When Ag3Cu2 (I4/mmm) is calculated with r2SCAN+D4, the volume of the conventional unit cell is 147.3 Å³ and the number of atoms in the cell is 10.
We ran r2SCAN+rVV10 on Mg2Al2Se4S (P-3m1) and found that its volume of the unit cell is 202.1 Å³ and its number of formula units Z is 1.